With r²SCAN+U, we obtain for Cl$_{6}$LiPbV (P312, #149) an E_above_hull of 25 meV/atom, a density of 3.59 g/cm³ and an E$_{form}$ (SOC) of -1.522 eV/atom.
With r2SCAN, we obtain for TaNb14Rh (Cmmm) a Re ε$_{r}$ at 633 nm wavelength of -8.8 and an imaginary part of the dielectric function at 633 nm of 24.
With r²SCAN+U+rVV10, we obtain for Br$_{8}$H$_{2}$KMo (P-1, #2) an E_above_hull of 97 meV/atom and a density of 3.74 g/cm³.
With r²SCAN+rVV10, we obtain for Ga$_{2}$Se$_{3}$ (gallium(III) selenide) (C2/m, #12) an electron effective mass m* (in-plane) of 0.23 m_e, a m$_{e}$* (DOS) of 0.56 m_e, a CB effective density of states at 300 K of 1.1e+19 cm^-3, a ΔE to next CB of 0.02 eV, a hole effective mass of 0.65 m_e and an in-plane hole effective mass m*$_{h}$,∥ of 0.44 m_e.